## hafnium orthosilicate (space group No. 141), (V$_{\mathrm{O}}$–N$_{\mathrm{O}}$) defect complex
DFT-r2SCAN results
remark: the host may rearrange around N_O–v_O(+7); N_O–v_O(+7) may not be converged; the host may rearrange around N_O–v_O(+6); N_O–v_O(+6) may not be converged
transition level above valence band (+7/+6): -0.55 eV

## Hf$_2$N$_2$S (space group No. 164), V$_{\mathrm{S}}$
DFT-HSE06 results
remark: further charges may be stable
transition level above valence band (+2/+1): 1.28 eV
transition level below conduction band (+2/+1): 0.49 eV
transition level above valence band (+1/0): 1.61 eV
transition level below conduction band (+1/0): 0.16 eV